| compound | symmetry | measured | functional | result |
|---|---|---|---|---|
| Zn2RuY | I4/mmm, No. 139 | - | PET-OMat-S (machine-learned potential) | lowest optical phonon frequency at Γ (imaginary shown as negative) 97.06 cm^-1 |
| Tl2RbCs3F6 | C2/m, No. 12 | - | r²SCAN shifted to the HSE06 gap | static refractive index n(0) 1.66; high-frequency dielectric constant 2.77; real part of the complex refractive index at 589 nm 1.69; birefringence in the long-wavelength limit 0.006; optical anisotropy Δn (589 nm) 0.007; Abbe value 36 |
| Fe2P-type Pt2Ge | - | a = 6.68, c = 3.53 Å (Fe2P type) | SCAN | lattice parameter a 6.687 angstrom; unit-cell edge length c 3.519 angstrom |
| HfTeSe | C2/m, No. 12 | - | r²SCAN+rVV10 shifted to the HSE06 gap | calculated excess of the optical onset over the energy gap 0.75 eV; energy at which direct absorption first reaches 10 per micrometre 1.64 eV; direct optical absorption coefficient α at λ = 589 nm 61 per μm; limiting efficiency of a 0.5-micrometre-thick solar cell based on the direct absorption spectrum 4.6 % |